Simulation summary

| compound | symmetry | functional | result |
|---|---|---|---|
| half-Heusler LiMgSb | F4̄3m | r²SCAN | cell volume V (12 atoms) 292.0 Å³ |
| rhombohedral Al4 Rh1 Ru2 | R3̄m | vdW-DF3-opt1 | cell volume V (hexagonal axes) 310.4 Å³; number of formula units Z 3 |
| hexagonal Ga2 S1 Se1 | P6̄m2 | PBE+D3(BJ) | cell volume V 183.8 Å³; number of formula units Z 2 |
| Ag4Ni5 | I4/mmm | PBEsol | cell volume V 237.2 Å³; number of atoms in the cell 18; volume per atom 13.18 Å³ |